First-principles data

In₂Al₃As₃P₂ in Imm2; DD-r2SCANH+SOC; calculated min. direct gap 2.050 eV
Sc₅Al₂As in I4/mcm; r²SCAN; abs. cross section per particle volume (small sphere in water, 400–700 nm) 20 μm²/μm³; abs. cross section per particle volume (small sphere in water, 700–1350 nm) 4.9 μm²/μm³
TaZrN in P4/nmm, cell parameters taken from TaMoN; optPBE-vdW; calculated VBM–CBM gap 0.00 eV
AlB₄P₃As₂ in R3m, at 6 GPa; MACE-MPA-0 (machine-learned potential); lowest zone-center optical phonon frequency (negative if imaginary) 76.20 cm-1
CoTa₂S₆ in Pm; r2SCAN+rVV10; volume per atom 18.9 Å³/atom
Cd2ZnS3 in Imm2, S vacancy, site 2b at 0 0.5 0.72; HSE06 (remark: further charges may be stable); transition level (0/2+) above Ev 1.56 eV; transition level (0/2+) below Ec 0.81 eV
BaTaF₇ in Pa3̄; r2SCAN0, of the electrons alone, at long wavelengths; optical anisotropy Δn 0.000; optical index n 1.540
YPdPtAl in P3̄m1; r²SCAN; abs. cross section per particle volume (small sphere in water, 400–700 nm) 25 μm²/μm³; abs. cross section per particle volume (small sphere in water, 700–1350 nm) 5.0 μm²/μm³
NpFeRh₂ in P4/mmm; r²SCAN; DOS at the Fermi level 1.09 per eV per atom
BaLaCrO4 in I4mm; r²SCAN; AFM ordering temperature (TN) 133 K; T_ord (mean field) 321 K; ΘCW -330 K; bandwidth of the spin-wave dispersion 56 meV; maximum magnon velocity 24 km s⁻¹
Au₂AgIn₂Sn in P4̄m2; LDA; volume per atom 21.9 Å³/atom
I41/amd TbAsO4(100) on P-3m1 SrMg2N2(0001); r2SCAN+rVV10; interfacial work of separation 0.916 J/m^2; d_min (film–substrate) 1.90 angstrom; dipole potential step across the interface 1.77 eV
Ta₂Pt in Fmmm; r²SCAN; real part of the dielectric function at 633 nm 3.6; dielectric loss factor ε″ at 633 nm wavelength 28
monoclinic double perovskite Sr₂InNbO₆, Nb monovacancy; r2SCAN with HSE06 band edges; zero-phonon line energy E_ZPL for capture of an electron by the defect with charge -1 2.84 eV; relaxation energy for electron capture in charge state -1 2.53 eV
Y₃Co₂Sn₃ in Cmcm; r²SCAN; calculated SOC-corrected band gap 0.00 eV
BaLaNi₂P₂ in P3̄m1, cell parameters taken from BaLaNi₂As₂; HSE06; lowest zone-center optical phonon frequency (negative if imaginary) 64.40 cm-1
Fm-3m Au(111) on Pm-3m YZn(111); r2SCAN+rVV10; interfacial work of separation 3.16 J/m^2; d_min (film–substrate) 2.64 angstrom; Φ(Au) − Φ(YZn) 2.72 eV
Hf₂Zr₂SO₅ in P1; PBEsol; DOS within ~0.4 eV of EF 0.376 states/eV per atom
SrMgZn in P4/nmm; HSE06; lowest zone-center optical phonon frequency (negative if imaginary) 78.30 cm-1
Hf₂TiC₃ in P3̄m1; r²SCAN; Hf 5d contribution to N(EF) in states per eV per Hf atom 0.078; Ti 3d contribution to N(EF) in states per eV per Ti atom 0.13; C 2p contribution to N(EF) in states per eV per C atom 0.15
BeTe(110) [F4̄3m]/Ge(110) [Fd3̄m], fit 2; r2SCAN+rVV10; interfacial work of separation 1.10 J/m^2; closest approach of atoms across the junction 2.27 angstrom; potential energy step across the interfacial dipole layer -0.16 eV
LuNbO4 in P21/c; r²SCAN; harmonic mean of the directional hole effective masses 0.939 m_e
Pd7Sb3 in C2/m; r²SCAN; interband ε2 averaged over 800–2500 nm 40
MnGaBrCl₄ in C2/m; r2SCAN+U+rVV10; calculated VBM–CBM gap 3.63 eV
a-TiO₂–PbO (92 mol% TiO₂, 8 mol% PbO); r2SCAN+rVV10 (remark: a learned potential made the glass); constant-volume specific heat (harmonic approximation, 500 K) 0.709 kJ/(kg K); constant-volume specific heat (harmonic approximation, 600 K) 0.735 kJ/(kg K)
ordered V₃Ga₀.₇₅Al₀.₂₅ in Pmmm; r²SCAN; V 3d contribution to N(EF) in states per eV per V atom 0.81; Ga 4s contribution to N(EF) in states per eV per Ga atom 0.015; Ga 4p contribution to N(EF) in states per eV per Ga atom 0.20; Al 3p contribution to N(EF) in states per eV per Al atom 0.19
TaMn2 in P63/mmc; r²SCAN (remark: In frozen waves, with the same functional and other k-points, the mode nearest to the one at 90 cm⁻¹ lies at 102, so that frequency is doubtful); percent change in lattice parameter a per 1% change in volume 0.37; axial strain εc (%) at a volume strain of 1% 0.26
Fe₄CoNi₃Pt₄ in Imm2; r²SCAN; DOS within ~0.4 eV of EF 0.568 states/eV per atom; spin polarization near EF -51.44 %; highest spin magnetic moment among all atomic sites 3.240 Bohr magnetons; mixing enthalpy with respect to P63/mmc FeCoPt and P63/mmc FeNiPt 0.142 meV atom⁻¹
ordered YGe₀.₅Si₀.₅ in Pmc2₁; r²SCAN; CIELAB lightness L* 71; CIELAB a* -2; CIELAB b* -2; C* value in CIELAB color space 3
Ra3In2O5Cl2 in I4/mmm; r2SCAN shifted to the HSE06 gap; calculated blueshift of the absorption onset from the bandgap 0.77 eV; absorption threshold for vertical transitions at α = 10 μm⁻¹ 4.65 eV; α_dir(589 nm) 0.00 per μm; ideal solar cell efficiency η (thickness L = 0.5 μm, direct absorption) 1.7 %
Li₃ReO₄ in Imm2; PBEsol; electron effective mass m* 1.88 m_e
ZnSe(110) [F4̄3m] on top of ZnGeP₂(101) [I4̄2d]; r2SCAN+rVV10 with HSE06 band edges; VBO (ZnSe − ZnGeP₂) -0.45 eV; CBO (ZnSe − ZnGeP₂) 0.03 eV